RPBE gives TlHgCa3 [Pmc21] (compare: mixture) a bandgap computed using the RPBE functional of 0.00 eV.
revPBE+D3 predicts that CaCl2 [Fm-3m] has a G_Hill of 13.79 GPa, an E_Hill of 37.20 GPa, a c11 of 93.66 GPa, a c12 of 14.71 GPa and a c44 of 5.55 GPa.
PBE predicts that HfZnCs2S4 [Fddd] has a density of 3.83 g cm⁻³, an E_hull (compound itself excluded from the hull) of 26 meV per atom and a cohesive energy of 3.98 eV/atom.
PBEsol gives LuLaS2 [P4/mmm] a volume per atom of 22 Å3/atom.